DFT results

r²SCAN+U predicts that FeSrF6 [R-3m, rhombohedral] has a Fermi-level density of states of 0.32 per eV per atom.

r²SCAN+rVV10 predicts that La4Te3S [R-3m, rhombohedral] has a Fermi-level density of states of 0.55 per eV per atom.

r²SCAN gives W6B4C [Pbam, orthorhombic] a Fermi-level density of states of 0.29 per eV per atom.

r²SCAN predicts that IrSr3Ge3 [Cmcm, orthorhombic] has a Fermi-level density of states of 0.45 per eV per atom.

r²SCAN gives Ba6PtAu2Zn [R3] a Fermi-level density of states of 0.64 per eV per atom.

r²SCAN predicts that AlAu3Ca2 [Cm, monoclinic] has a Fermi-level density of states of 0.50 per eV per atom.

r²SCAN predicts that Au3Pt2Sr8 [Cmmm, orthorhombic] has a Fermi-level density of states of 0.61 per eV per atom.

r²SCAN predicts that InAu2Mg8 [Imm2, orthorhombic] has a Fermi-level density of states of 0.30 per eV per atom.

r²SCAN predicts that AuNi4Mg [F-43m, cubic] has a Fermi-level density of states of 0.69 per eV per atom.

r²SCAN gives In3ZnY8 [P63mc, hexagonal] a Fermi-level density of states of 0.58 per eV per atom.

r²SCAN gives eta′-Sn5Cu6 a Fermi-level density of states of 0.30 per eV per atom.

r²SCAN predicts that Ni2Pd4Zn [C2/m] has a Fermi-level density of states of 0.83 per eV per atom.

r²SCAN predicts that Al16Pt9Ce2 [Immm, orthorhombic] has a Fermi-level density of states of 0.35 per eV per atom.

r²SCAN gives AuCu12Pd3 [P4/mmm, tetragonal] a Fermi-level density of states of 0.32 per eV per atom.

r²SCAN predicts that Au2RhBa6S [R3, rhombohedral] has a Fermi-level density of states of 0.73 per eV per atom.

r²SCAN+rVV10 gives Sr2PdBr [P21/m] a Fermi-level density of states of 0.39 per eV per atom.